Computed values

Formula	Symmetry	Case	Theory	Remark	Result
Cl4I3Nb3S	P3m1	-	r2SCAN+rVV10	-	electron DOS effective mass 7.5 m0; effective density of states in the conduction band at room temperature 5.1e+20 per cm³; ΔE to next CB 0.70 eV; hole effective mass mp* 6.1 m0; hole DOS mass mdh 16 m0; Nv at room temperature 1.6e+21 per cm³
K5Se3	I4/m	-	r2SCAN+rVV10	-	average electron effective mass 0.44 m0
B2FeTa2	P4/mbm	(100) slab, outermost layer half a layer of Fe, subsurface B	r2SCAN	-	E_surf 3.53 J/m2
PdScYZn	F-43m	-	r2SCAN	-	n(Zn 3d) per atom summed over filled states 9.9; EF-referenced center of mass of the occupied Zn 3d partial DOS -7.36 eV
Al3Fe4Mn	P4/mmm	-	PBEsol	-	elastic tensor component C44 161.9 GPa; largest local magnetic moment (spin contribution) 1.776 Bohr magnetons; Poisson's ratio (Hill) 0.261; longitudinal sound speed in the polycrystalline material 7.415 km/s; transverse acoustic velocity vT in polycrystalline form 4.216 km/s; θD^el 623.9 K
S6SeSn4Te	P3m1	-	rVV10	-	average electron effective mass 0.39 m0
SC16 copper(I) chloride	-	electrons	r2SCAN with spin–orbit coupling	The undoped crystal's own electrons and holes change the coefficient by 10 μV/K or more up to 10¹⁸ per cm³ at 900 K, and the second set's often at heavier doping and lower temperature too. Those values hang on the gap, and on giving electrons and holes the same relaxation time. r2SCAN usually makes a gap too narrow. HSE06 gives these bands a gap of 2.13 eV	Seebeck coefficient S at room temperature and doping concentration 1e+18 cm⁻³ -329 μV K⁻¹; Seebeck coefficient S at room temperature and doping concentration 1e+19 cm⁻³ -149 μV K⁻¹; Seebeck coefficient S at room temperature and doping concentration 1e+20 cm⁻³ -42 μV K⁻¹
O2Sc2Te	I4/mmm	-	r2SCAN with spin–orbit coupling	The undoped crystal's own electrons and holes change the coefficient by 10 μV/K or more up to 10¹⁹ per cm³ at 600 K and up to 10²⁰ at 900 K, and the second set's often at heavier doping and lower temperature too. Those values hang on the gap, and on giving electrons and holes the same relaxation time. r2SCAN usually makes a gap too narrow. HSE06 gives these bands a gap of 0.55 eV	electrical conductivity per relaxation time σ/τ of the undoped material at room temperature 0.011 ×10¹⁸ per Ω m s; electrical conductivity per relaxation time σ/τ of the undoped material at 600 K 0.79 ×10¹⁸ per Ω m s; electrical conductivity per relaxation time σ/τ of the undoped material at 900 K 3.8 ×10¹⁸ per Ω m s
MgO6PtSr3	R-3c	absolute temperature 300 K	r2SCAN	-	frequency below which phonons contribute 50% of κL 70 cm⁻¹; frequency below which phonons contribute 90% of κL 171 cm⁻¹
Ag2In5	I4/mmm	-	r2SCAN	-	ΔEf 0.01 eV/atom
Co3Fe5	P4/mmm	-	BEEF-vdW	-	average DOS within approximately ±0.4 eV of the Fermi level 0.609 states/eV per atom; near-EF spin polarization -48.79 %; largest local magnetic moment (spin contribution) 2.705 Bohr magnetons
Cs4LiCa3Br12	Im-3m	-	r2SCAN+rVV10	-	Ca 3d projected DOS at the Fermi level (states/eV per Ca atom) 0.022; Br 4p projected DOS at the Fermi level (states/eV per Br atom) 1.08